Simulation summary

In2O5P [No. 2] by DFT (r2SCAN) -> ν of the strongest IR band 1022 cm^-1, intensity of the strongest IR band 1143 km/mol, total infrared absorption intensity 6089 km/mol, ωLO,max 1128 cm^-1
PbC4NH5S2 [P-1] by DFT (r2SCAN) -> ν of the strongest IR band 1002 cm^-1, intensity of the strongest IR band 400 km/mol, total infrared absorption intensity 2296 km/mol, ωLO,max 3474 cm^-1
VAl2ZnO6 [No. 15] by r2SCAN+U and HSE06 -> ν of the strongest IR band 667 cm^-1, intensity of the strongest IR band 2382 km/mol, total infrared absorption intensity 9226 km/mol, ωLO,max 980 cm^-1
YMnGaO5 [Pbam] by r2SCAN+U and HSE06 -> ν of the strongest IR band 443 cm^-1, intensity of the strongest IR band 1469 km/mol, total infrared absorption intensity 6879 km/mol, ωLO,max 786 cm^-1
YBO3 (yttrium borate) [No. 63] by DFT (r2SCAN) -> ν of the strongest IR band 997 cm^-1, intensity of the strongest IR band 899 km/mol, total infrared absorption intensity 4711 km/mol, ωLO,max 1201 cm^-1
YZnInSe3 [Cmcm] by r2SCAN+rVV10 and r2SCAN -> ν of the strongest IR band 149 cm^-1, intensity of the strongest IR band 526 km/mol, total infrared absorption intensity 1588 km/mol, ωLO,max 244 cm^-1
AuLaO [No. 129] by DFT (r2SCAN) -> ν of the strongest IR band 308 cm^-1, intensity of the strongest IR band 1585 km/mol, total infrared absorption intensity 2778 km/mol, ωLO,max 532 cm^-1
Ca7NbSi4O17F [Pc] by DFT (r2SCAN) -> ν of the strongest IR band 961 cm^-1, intensity of the strongest IR band 1190 km/mol, total infrared absorption intensity 21364 km/mol, ωLO,max 1075 cm^-1
ZrMnSe3 [No. 11] by r2SCAN+rVV10 and PBEsol+U -> ν of the strongest IR band 104 cm^-1, intensity of the strongest IR band 886 km/mol, total infrared absorption intensity 2797 km/mol, ωLO,max 257 cm^-1
Cs2PSe5 [No. 2] by r2SCAN+rVV10 and r2SCAN -> ν of the strongest IR band 463 cm^-1, intensity of the strongest IR band 311 km/mol, total infrared absorption intensity 956 km/mol, ωLO,max 483 cm^-1
RhSbSe4 [C2/m] by r2SCAN+rVV10 and r2SCAN -> ν of the strongest IR band 160 cm^-1, intensity of the strongest IR band 213 km/mol, total infrared absorption intensity 768 km/mol, ωLO,max 262 cm^-1
Ti2Al2BaO8 [No. 147] by DFT (r2SCAN) -> ν of the strongest IR band 747 cm^-1, intensity of the strongest IR band 5246 km/mol, total infrared absorption intensity 10435 km/mol, ωLO,max 1100 cm^-1
CrF4 (chromium tetrafluoride) [No. 15] by r2SCAN+U+rVV10 and HSE06 -> ν of the strongest IR band 501 cm^-1, intensity of the strongest IR band 370 km/mol, total infrared absorption intensity 2031 km/mol, ωLO,max 831 cm^-1
BiSr3As [No. 59] by r2SCAN+rVV10 and r2SCAN -> ν of the strongest IR band 138 cm^-1, intensity of the strongest IR band 309 km/mol, total infrared absorption intensity 1044 km/mol, ωLO,max 184 cm^-1
NiBaC2 [No. 38] by DFT (r2SCAN) -> ν of the strongest IR band 146 cm^-1, intensity of the strongest IR band 254 km/mol, total infrared absorption intensity 785 km/mol, ωLO,max 1526 cm^-1
Ca4Zn3F14 [P-62m] by DFT (r2SCAN) -> ν of the strongest IR band 181 cm^-1, intensity of the strongest IR band 1482 km/mol, total infrared absorption intensity 5394 km/mol, ωLO,max 544 cm^-1